| formula | symmetry | system | method | remark | result |
|---|---|---|---|---|---|
| tetragonal IrO2(110)/tetragonal ThOS(001) interface | - | - | r²SCAN+rVV10 | - | minimum atom–atom distance between film and substrate 2.35 Å; interface dipole 0.21 eV |
| LiZn(CO3)(OH) | Pmn21, no. 31 | substitutional aluminum on the zinc site (Al_Zn), growth conditions most conducive to defect formation | r²SCAN with HSE06 band edges | further charges may be stable | charge-state +1 formation energy (EF at the VB maximum) -1.71 eV; charge-state 0 formation energy (EF at the VB maximum) 2.14 eV; charge-state -1 formation energy (EF at the VB maximum) 8.30 eV |
| Ba2AgAu3Bi4 | P-4m2, no. 115 | - | r²SCAN+rVV10 | - | reflectivity (450 nm) 47 %; reflectivity (550 nm) 49 %; reflectivity (633 nm) 49 %; reflectivity (650 nm) 49 % |
| SrPd4As3 | P4/mmm, no. 123 | - | r2SCAN | - | ΔHf -0.64 eV/atom |